Simulation summary

Formula	Symmetry	Theory	Remark	Result
Mg₂PbSiP₄	I-4, tetragonal	r²SCAN's bands fitted to HSE06's (with spin-orbit coupling)	-	band gap of the bands used, in HSE06 with spin-orbit coupling 1.53 eV
vanadium cobalt nitride (V₄Co₂N)	Fd-3m, cubic	DFT-r2SCAN	-	log moment slope with log volume 2.37; hydrostatic bulk modulus 239 GPa
TaCr2	P63/mmc	DFT-r2SCAN	-	interband ε2 (0.5 eV) 66; interband ε2 (0.75 eV) 64; interband ε2 (1 eV) 38; interband ε2 (1.25 eV) 32; interband ε2 (1.5 eV) 34; interband ε2 (2 eV) 39
P-6m2 InSe(0001) on P21/m Zn3Mo2O9(001)	-	r²SCAN+rVV10	-	work of separation 0.34 J/m²; shortest distance across 2.81 Å; interface dipole -0.62 eV
manganese zirconium iodide (MnZrI₆)	P-31c, trigonal	r²SCAN+rVV10	-	density 5.03 g/cm³; energy above competing phases -5 meV/atom; cohesive energy 3.24 eV/atom
MnTa on amorphous ZrO2	-	r²SCAN with HSE06 band edges	a learned potential made the glass; doubtful	hole barrier 4.028 eV
NaSiBO₄	P6₃, hexagonal	DFT-r2SCAN	-	strongest infrared line 967 cm-1; strongest infrared line's intensity 1535 km/mol; total infrared intensity 5740 km/mol; highest polar longitudinal frequency 1178 cm-1
MgCd5Se6	P3m1	DFT-PBEsol	-	lowest optical phonon at the zone centre (negative if imaginary) 21.40 cm⁻¹; mean lattice thermal conductivity at 300 K 5.230 W/(m K); lattice thermal conductivity across the c axis at 300 K 5.772 W/(m K); mean lattice thermal conductivity at 300 K with a single isotope of each element 5.344 W/(m K)